When MgCdSTe (P3m1) is calculated with r²SCAN, the volume of the unit cell is 116.4 Å³ and the number of atoms in the cell is 4.
When FeO2 (P42/mnm) is calculated with r²SCAN+U, the unit cell volume (6 atoms) is 60.60 Å³.
We ran r²SCAN+rVV10 on LiI (P63mc) and found that its cell volume is 128.4 Å³ and its number of formula units Z is 2.
We ran HSE on ordered Sc0.875In0.125N (I4/mmm) and found that its unit cell volume (32 atoms) is 366.8 Å³.
We ran GGA-PBEsol on Mo5Hf (P4/mmm) and found that its cell volume V (6 atoms) is 96.33 Å³ and its volume per atom is 16.06 Å³.
When InCuPdTi (F-43m) is calculated with r²SCAN, the unit cell volume (16 atoms) is 251.2 Å³ and the volume per atom is 15.70 Å³.
When Zn3SeTe2 (C222) is calculated with DFT-LDA, the cell volume V is 273.3 Å³ and the number of atoms in the cell is 12.
When Bi2BaO4 (Cmcm) is calculated with MACE-MPA-0 (machine-learned potential), the unit cell volume is 502.8 Å³ and the number of formula units Z is 4.